compound & space group & method & result \\
\hline
TiSn & P6/mmm & r2SCAN & ρ × λ (directional average) 21.63 10⁻¹⁶ Ω m²; (ρλ)_ab 19.43 10⁻¹⁶ Ω m²; out-of-plane (c-axis) ρλ product 27.94 10⁻¹⁶ Ω m² \\
CuHf₃ & No. 123 & PBEsol & ρ × λ (directional average) 15.35 10⁻¹⁶ Ω m²; (ρλ)_ab 13.46 10⁻¹⁶ Ω m²; out-of-plane (c-axis) ρλ product 21.34 10⁻¹⁶ Ω m²; ν_H 0.310; isotropic aggregate V_P 3.855 km/s; transverse elastic wave velocity in the polycrystal 2.021 km/s \\
InCuPt₂ & No. 139 & PBEsol & ρ × λ (directional average) 10.34 10⁻¹⁶ Ω m²; (ρλ)_ab 12.37 10⁻¹⁶ Ω m²; out-of-plane (c-axis) ρλ product 7.780 10⁻¹⁶ Ω m²; ν_H 0.358; isotropic aggregate V_P 4.253 km/s; transverse elastic wave velocity in the polycrystal 2.001 km/s \\